Calculations on H₈KN₃ (C222₁, #20) with r2SCAN+rVV10 yield a first-order pressure coefficient of the electronic gap of 215 meV/GPa, a calculated V(dE_g/dV) of -3.68 eV, a calculated volume deformation potential of the minimum direct band gap of -3.63 eV and a B of 17.1 GPa. With DFT (r2SCAN), we obtain for KCuZrS3 (Cmcm) a first-order pressure coefficient of the electronic gap of -7.6 meV/GPa, a calculated V(dE_g/dV) of 0.30 eV, a calculated volume deformation potential of the minimum direct band gap of 0.06 eV and a B of 39.3 GPa.